Computed values

Compound & Symmetry & Functional & Result \\
\hline
Y3PS6 & Cmc21, #36 & r2SCAN & elastic modulus c44 16.6 GPa; elastic modulus c55 10.9 GPa; elastic modulus c66 14.3 GPa \\
Ga3AlSe4 & P63mc, #186 & r2SCAN+rVV10 & elastic modulus c11 103 GPa; elastic modulus c12 27.9 GPa; elastic modulus c13 9.9 GPa; elastic modulus c33 33.3 GPa; elastic modulus c44 8.8 GPa \\
Ti5Pd & P4/mmm, #123 & r2SCAN & elastic modulus c11 184 GPa; elastic modulus c12 87.9 GPa; elastic modulus c13 109 GPa; elastic modulus c33 113 GPa; elastic modulus c44 65.9 GPa; elastic modulus c66 28.1 GPa \\
AgZn2WO6 & C2/m, #12 & r2SCAN & elastic modulus c44 36.5 GPa; elastic modulus c55 73.0 GPa; elastic modulus c66 48.0 GPa; elastic modulus c15 -73.1 GPa; elastic modulus c25 -28.1 GPa; elastic modulus c35 -25.8 GPa \\
GdRu2B2 & Fddd, #70 & r2SCAN & elastic modulus c44 43.2 GPa; elastic modulus c55 44.1 GPa; elastic modulus c66 92.9 GPa \\
Ba2AgN & R3m, #160 & r2SCAN+rVV10 & elastic modulus c11 46.4 GPa; elastic modulus c12 30.2 GPa; elastic modulus c13 22.6 GPa; elastic modulus c33 69.6 GPa; elastic modulus c44 18.3 GPa; elastic modulus c14 0.0 GPa \\
Ba2Mg3Pt2 & C2/m, #12 & r2SCAN & elastic modulus c44 27.5 GPa; elastic modulus c55 20.6 GPa; elastic modulus c66 23.2 GPa; elastic modulus c15 -0.7 GPa; elastic modulus c25 -0.2 GPa; elastic modulus c35 5.6 GPa \\
RbBiO2 & C2/c, #15 & r2SCAN & elastic modulus c44 13.9 GPa; elastic modulus c55 32.6 GPa; elastic modulus c66 10.7 GPa; elastic modulus c15 -3.7 GPa; elastic modulus c25 2.2 GPa; elastic modulus c35 -7.6 GPa \\
V4MoPt5 & P4/mmm & r2SCAN & elastic modulus c11 482 GPa; elastic modulus c12 11.6 GPa; elastic modulus c13 132 GPa; elastic modulus c33 398 GPa; elastic modulus c44 161 GPa; elastic modulus c66 64.1 GPa \\
Np(PO4)F & P21/c & r2SCAN & elastic modulus c11 267 GPa; elastic modulus c12 83.1 GPa; elastic modulus c13 44.6 GPa; elastic modulus c22 221 GPa; elastic modulus c23 82.2 GPa; elastic modulus c33 212 GPa \\
Hf2TiNbC4 & P2/m, #10 & r2SCAN & elastic modulus c44 212 GPa; elastic modulus c55 212 GPa; elastic modulus c66 202 GPa; elastic modulus c15 -10.0 GPa; elastic modulus c25 9.6 GPa; elastic modulus c35 -0.4 GPa \\
Mg30CoAlO32 & P4/mmm, #123 & r2SCAN+U & elastic modulus c11 311 GPa; elastic modulus c12 98.0 GPa; elastic modulus c13 96.3 GPa; elastic modulus c33 312 GPa; elastic modulus c44 150 GPa; elastic modulus c66 151 GPa \\
Sc4GeSbSe2 & P2/m, #10 & r2SCAN & elastic modulus c11 138 GPa; elastic modulus c12 43.5 GPa; elastic modulus c13 51.5 GPa; elastic modulus c22 141 GPa; elastic modulus c23 51.3 GPa; elastic modulus c33 131 GPa \\
Ca3Rh4Ge4 & I-43m, #217 & r2SCAN & elastic modulus c11 173 GPa; elastic modulus c12 81.8 GPa; elastic modulus c44 38.4 GPa \\
Er2Ni3Si5 & Ibam, #72 & r2SCAN & elastic modulus c44 99.6 GPa; elastic modulus c55 83.5 GPa; elastic modulus c66 106 GPa \\
CoAsTe & P21/c, #14 & r2SCAN & elastic modulus c44 80.7 GPa; elastic modulus c55 62.2 GPa; elastic modulus c66 91.6 GPa; elastic modulus c15 10.6 GPa; elastic modulus c25 -7.3 GPa; elastic modulus c35 -11.6 GPa \\
MgPdZn2Ga & Cmcm, #63 & r2SCAN & elastic modulus c44 47.6 GPa; elastic modulus c55 74.5 GPa; elastic modulus c66 16.1 GPa \\
Li3BN2 & P21/c, #14 & r2SCAN & elastic modulus c44 45.2 GPa; elastic modulus c55 35.0 GPa; elastic modulus c66 60.3 GPa; elastic modulus c15 25.4 GPa; elastic modulus c25 -7.6 GPa; elastic modulus c35 -4.2 GPa \\
C8H5BrO4 & P-1 & r2SCAN+rVV10 & elastic modulus c11 33.1 GPa; elastic modulus c12 15.7 GPa; elastic modulus c13 26.4 GPa; elastic modulus c22 36.9 GPa; elastic modulus c23 17.4 GPa; elastic modulus c33 36.1 GPa \\
CaHfSi2O7 & C2, #5 & r2SCAN & elastic modulus c44 79.1 GPa; elastic modulus c55 100 GPa; elastic modulus c66 60.1 GPa; elastic modulus c15 -18.3 GPa; elastic modulus c25 43.9 GPa; elastic modulus c35 23.6 GPa \\
ZnInGaO4 & R3m, #160 & r2SCAN & elastic modulus c11 267 GPa; elastic modulus c12 148 GPa; elastic modulus c13 131 GPa; elastic modulus c33 273 GPa; elastic modulus c44 64.6 GPa; elastic modulus c14 -8.7 GPa \\
BaMoOF4 & Pbcm, #57 & r2SCAN+U & elastic modulus c44 30.9 GPa; elastic modulus c55 24.3 GPa; elastic modulus c66 22.7 GPa \\
Mg4Te3S & Pmm2, #25 & r2SCAN+rVV10 and r2SCAN & elastic modulus c11 67.4 GPa; elastic modulus c12 24.4 GPa; elastic modulus c13 36.4 GPa; elastic modulus c22 69.9 GPa; elastic modulus c23 37.5 GPa; elastic modulus c33 50.5 GPa \\
Sc2Mg3Cu4 & P-3m1 & r2SCAN & elastic modulus c11 144 GPa; elastic modulus c12 56.4 GPa; elastic modulus c13 38.5 GPa; elastic modulus c33 141 GPa; elastic modulus c44 29.5 GPa; elastic modulus c14 16.0 GPa \\
PtInGe & C2/m, #12 & r2SCAN & elastic modulus c44 64.9 GPa; elastic modulus c55 61.8 GPa; elastic modulus c66 45.1 GPa; elastic modulus c15 -14.0 GPa; elastic modulus c25 7.5 GPa; elastic modulus c35 0.4 GPa \\
MnAmOTe2 & C2/m, #12 & r2SCAN & elastic modulus c11 121 GPa; elastic modulus c12 50.5 GPa; elastic modulus c13 38.3 GPa; elastic modulus c22 106 GPa; elastic modulus c23 49.1 GPa; elastic modulus c33 59.6 GPa \\
Ca3ZnGa3 & C2/m & r2SCAN & elastic modulus c44 38.0 GPa; elastic modulus c55 28.3 GPa; elastic modulus c66 31.9 GPa; elastic modulus c15 -2.6 GPa; elastic modulus c25 3.0 GPa; elastic modulus c35 2.9 GPa \\
C12H10Br4Hg2N4 & P-1, #2 & r2SCAN+rVV10 & elastic modulus c11 18.5 GPa; elastic modulus c12 7.5 GPa; elastic modulus c13 12.8 GPa; elastic modulus c22 30.7 GPa; elastic modulus c23 8.1 GPa; elastic modulus c33 24.8 GPa \\
CuAlGeS4 & I-4, #82 & r2SCAN & elastic modulus c16 -0.5 GPa \\
Ba2(Se2O5)(SeO3) & P-1, #2 & r2SCAN & elastic modulus c45 2.3 GPa; elastic modulus c46 -1.6 GPa; elastic modulus c56 -0.2 GPa \\
X2-Sc2SiO5 & - & r2SCAN & elastic modulus c44 75.4 GPa; elastic modulus c55 85.7 GPa; elastic modulus c66 62.3 GPa; elastic modulus c15 -16.6 GPa; elastic modulus c25 -2.1 GPa; elastic modulus c35 13.8 GPa \\
NaAuBr4·2H2O & Pnma, #62 & r2SCAN+rVV10 & elastic modulus c11 31.5 GPa; elastic modulus c12 9.4 GPa; elastic modulus c13 15.2 GPa; elastic modulus c22 24.1 GPa; elastic modulus c23 10.8 GPa; elastic modulus c33 40.1 GPa \\